Simulation summary

PbSiSn2 (space group I-42d)
functional: DFT-r2SCAN
cell volume (Z = 4): 516.2 Å³

N2SrV (space group P4/nmm)
functional: DFT-r2SCAN
cell volume (8 atoms): 110.8 Å³